Calculated properties

When a PbGeO3/CaSn0.5Ti0.5O3 heterostructure, coherently strained to (001)-oriented NaSbO3 is calculated with a dielectric-dependent hybrid + spin-orbit coupling (remark: this method failed a lab check: barrier for electrons), the CBO (CaSn0.5Ti0.5O3 relative to PbGeO3) is 3.397 eV.
We ran r2SCAN on PdPt2Cu3 (P4/mmm) and found that its atomic volume is 13 Å^3/atom.
When K2ZnSnTe4 (I-42m) is calculated with r²SCAN+rVV10, the me* is 0.32 m_e.
We ran r2SCAN on SrMg2Sn (P4/nmm) and found that its real part of the dielectric function at 633 nm is 12 and its ε2 at 633 nm is 28.